DFT results

[r2SCAN+rVV10] C₂₄H₄₀N₂Si₂ (#2): E_above_hull = 132 meV atom⁻¹, cohesive energy E_c = 4.51 eV/atom, crystal density = 1.13 g/cm^3
[HSE06 + SOC] BaNb2O6 (Pbam), holes: maximum PF/τ at 300 K = 15 ×10¹⁰ W/(m K² s), maximum PF/τ at 600 K = 31 ×10¹⁰ W/(m K² s), maximum PF/τ at 900 K = 44 ×10¹⁰ W/(m K² s)
[HSE06] non-crystalline zirconium-oxygen (33.3 at.% Zr and 66.7 at.% O), Br in an interstitial position (remark: this method failed its lab check; a learned potential made the glass): σ[ε(+1/0)] over sites, level referenced to the VBM = 0.37 eV, σ[ε(0/-1)] over sites, level referenced to the VBM = 0.25 eV, σ[ε(+1/-1)] over sites, level referenced to the VBM = 0.26 eV
[r2SCAN+rVV10 shifted to the HSE06 gap] K₂NaInP₂ (#72): theoretical energy difference ΔE (absorption onset minus band gap) = 0.13 eV, threshold energy for direct absorption of 10 per micrometer = 2.63 eV, linear absorption coefficient (direct transitions, 589 nm) = 1.8 per μm, ideal solar cell efficiency for a 0.5 μm thick absorber with direct absorption only = 21.3 %
[r2SCAN+rVV10] stannite Ag₂ZnSnTe₄ (remark: may be too low, without LO-TO splitting): highest lattice vibrational frequency = 200 cm-1
[r2SCAN] La₂Pt₂SiGe₃ (#38), [001] axis strained uniaxially by -1.5% (remark: doubtful): E(ε) − E(0) = 1.789 meV atom⁻¹
[r2SCAN+rVV10 shifted to the HSE06 gap] Cs₂TaBr₄F₂ (#12): refractive index for 589 nm light polarised at an angle of 9° to the a-axis = 1.69, n_b(589 nm) = 1.84, n (λ = 589 nm, E nearly ⊥ ab) = 1.84
[PET-MAD-S 1.6 (machine-learned potential)] Ir₂₁AlCd₂ (#71): speed of sound (shear waves, polycrystal) = 2.590 km/s, Debye temperature Θ_D from the average sound velocity = 352.3 K
[r2SCAN+rVV10] Sc₂TeS₂ (#71): elastic tensor component C11 = 109 GPa, elastic tensor component C12 = 30.7 GPa, elastic tensor component C13 = 31.2 GPa, elastic tensor component C22 = 161 GPa, elastic tensor component C23 = 30.6 GPa, elastic tensor component C33 = 76.2 GPa
[LDA] TiIrSi (#189): electronic DOS in a window of about ±0.2 eV centered on the Fermi energy = 0.683 states/eV per atom
[r2SCAN with HSE06 band edges] takedaite (calcium orthoborate), substitutional Ge on the B site (remark: further charges may be stable): E_ZPL (electron capture, initial charge 0) = 3.55 eV, Franck–Condon relaxation energy on electron trapping by the 0 charge state = 1.34 eV, ⟨ħω⟩ (e⁻ capture, initial q = 0) = 76 meV, lower bound on the Huang–Rhys factor S for electron capture in charge state 0 = 17.7, classical ΔE_b for nonradiative electron capture at charge 0 = 0.91 eV, photoluminescence peak energy for radiative recombination of a conduction-band electron with the defect in charge state 0 = 2.21 eV
[r2SCAN] Ni₂ZnAl (#225): modulus of rigidity = 52 GPa, modulus of elasticity in tension = 141 GPa
[r2SCAN] Ag₄In₂Ga₅ (#71): CIE L* = 92, CIE a* = 0.00, CIELAB b* (+ yellow, − blue) = 0.00, chroma in the CIE L*a*b* colour space = 0.00
[r2SCAN + SOC] Cd4ZnTe5 (R3m): VB spin splitting = 0.00 meV, spin splitting of the conduction band = 0.00 meV, spin-splitting coefficient α for conduction electrons = 0.13 eV Å
[HISS] NaFe2IO6 (R3): min. optical phonon freq. at Γ (imag. as negative) = 100.0 cm-1
[r2SCAN shifted to the HSE06 gap] Gd₃NbO₇ (#63): refractive index for 589 nm light polarised parallel to the a-axis = 2.18, n_b(589 nm) = 2.16, RI at 589 nm (along c) = 2.10
[revPBE] Cs₂ZnGe₃S₈ (#14) (remark: it relaxed far from the starting structure): unit-cell parameter a = 7.493 angstrom, b lattice parameter = 17.513 angstrom, cell length c = 16.602 angstrom, β = 119.29 deg
[PET-MAD-S 1.6 (machine-learned potential)] La₂RhAu (#38): V/N = 25.4 Å³/atom
[r2SCAN] K₂BH₄ (#11): formation energy from the elements = -0.36 eV/atom
[r2SCAN + SOC] rock-salt yttrium bismuthide (#225), hole transport (remark: The undoped crystal's own electrons and holes change the coefficient by 10 μV/K or more up to 10²¹ per cm³ at 300 K, up to 10²¹ at 600 K and up to 10²¹ at 900 K, and the second set's often at heavier doping and lower temperature too. Those values, of which some even have their sign reversed, hang on the overlap, and on giving electrons and holes the same relaxation time. r2SCAN can close a real gap. HSE06 gives these bands no gap): maximum PF/τ at 900 K = 6e-05 ×10¹⁰ W/(m K² s)
[PET-MAD-S 1.6 (machine-learned potential)] SrMg₂Se₃ (#71): min. optical phonon freq. at Γ (imag. as negative) = -69.68 cm-1
[r2SCAN+rVV10] Sr₆N₂Te₃ (#139): Pugh's ductility index (B/G) = 1.85, longitudinal wave velocity = 3.91 km/s, transverse sound velocity = 2.19 km/s, mean acoustic wave velocity = 2.44 km/s, T_Debye = 232 K, lower limit of lattice thermal conductivity = 0.47 W m⁻¹ K⁻¹
[r2SCAN+U+rVV10] Ra₂VBr₆ (#14): mean Bader charge on radium atoms = 1.61 e, mean Bader charge on vanadium atoms = 1.34 e, mean Bader charge on bromine atoms = -0.76 e
[r2SCAN+U+rVV10 and HSE06] Mn₂VO₉ (#4): max. energy harvesting FoM = 0.42 GPa